Computed values

1. trigonal Ca6IrPt (space group P-31c): r²SCAN volume per atom 34 A^3/atom
2. hexagonal Ba2RhTaO6 (space group P63/mmc), evaluated at temperature T = 300 K: r²SCAN phonon frequency at 50% of cumulative κ_lat (grain size 100 nm) 77 cm⁻¹, phonon frequency at 90% of cumulative κ_lat (grain size 100 nm) 293 cm⁻¹
3. orthorhombic Ca2NiRhSn2 (space group Pmc21): r²SCAN unscreened free-carrier plasma energy ħω_p 3.17 eV, smallest principal value of unscreened ħω_p 2.62 eV, position of the lowest plasmon resonance 12.58 eV, localized surface plasmon resonance quality factor −ε_1/ε_2 at 633 nm 0.31, solar absorptance of an opaque sample 42 %, visible light transmittance of a 10 nm film 39 %
4. rhombohedral Y8Pt3Te4S (space group R-3m): r2SCAN+rVV10 λ at the reflectance dip 670 nm, reflectance at the dip minimum 19 %